Computed values

- CdInPS (R3m), O on P's site, in the growth that favours it most: r²SCAN+rVV10 with HSE06 band edges formation energy (charge +1, Fermi level at VBM) 0.52 eV, formation energy (charge 0, Fermi level at VBM) 1.90 eV, formation energy (charge -1, Fermi level at VBM) 3.72 eV
- lithium magnesium rhodium oxide (Li2MgRhO4) (P2/m, no. 10): r2SCAN volume per atom 9.1 Å³/atom
- Y2CuB4O10 (P21/c, no. 14): r2SCAN vibrational free energy at 50 K 102 meV per atom, vibrational free energy at 100 K 102 meV per atom, vibrational free energy at 200 K 97 meV per atom, vibrational free energy at 298 K 87 meV per atom, vibrational free energy at 600 K 28 meV per atom, vibrational free energy at 1000 K -100 meV per atom
- ZrVMo (Imma): r2SCAN reflectance at 450 nm 61 %, reflectance at 550 nm 64 %, reflectance at 633 nm 64 %, reflectance at 650 nm 64 %
- SrYAgSeS2 (Cmcm): r²SCAN + spin-orbit coupling intrinsic S at T = 900 K (DOS scattering model) -532 uV/K
- Ga2TeSe (P3m1), sheet, 2 layers: r²SCAN+D3(BJ) cleavage energy 0.27 J/m2
- ScGeTe4 (Cmc21): r²SCAN+D4 sliding barrier ΔE_slide 6.03 meV/Å²
- barium palladium gold boride (Ba2Pd6AuB) (R-3m, no. 166), Co on the Pd site (Co_Pd), 1 in 24: r2SCAN lattice constant a 5.878 Å, lattice parameter c 19.99 Å, avg. dopant–NN distance 2.083 Å, per-atom volume change ΔV/V_0 -0.338 %